First-principles data

MoO2 (Pnma, orthorhombic) by HSE06 -> calculated lowest direct bandgap 1.64 eV, calculated band gap with SOC 1.64 eV
SbICl6 (P-1, triclinic) by HSE06 -> calculated lowest direct bandgap 2.27 eV, calculated band gap with SOC 2.05 eV, calculated smallest direct gap including spin–orbit coupling (SOC) 2.14 eV
CsTlInCl3 (C2/m) by HSE06 -> calculated lowest direct bandgap 2.38 eV, calculated band gap with SOC 2.04 eV, calculated smallest direct gap including spin–orbit coupling (SOC) 2.31 eV
C7H7N3O6 (P-1, triclinic) by HSE06 -> calculated lowest direct bandgap 3.41 eV, calculated band gap with SOC 3.40 eV
HgKRbCl4 (P21/m, monoclinic) by r²SCAN+rVV10 -> calculated lowest direct bandgap 3.22 eV, calculated band gap with SOC 3.21 eV
C12H8P8 (P-1, triclinic) by HSE06 -> calculated lowest direct bandgap 2.85 eV, calculated band gap with SOC 2.83 eV
CdAg2SiSe4 (Pmn21, orthorhombic) by HSE06 -> calculated lowest direct bandgap 1.46 eV, calculated band gap with SOC 1.46 eV
TlC3H2S (P-1) by r2SCAN -> calculated lowest direct bandgap 1.98 eV, calculated band gap with SOC 1.69 eV